crystal; symmetry; functional; result
CuMn2O6; P-31m, no. 162; r²SCAN+U; net magnetic moment 3.00 μB per formula unit
Ta3SiBi2; P1, no. 1; r²SCAN+rVV10; total magnetic moment 0.00 μB per formula unit
Cd3Te2S; P3m1, no. 156; r²SCAN+rVV10; magnetic moment 0.00 μB/formula unit
Li3Cr2Os3O12; R3; r²SCAN; total spin moment 3.0 μB per formula unit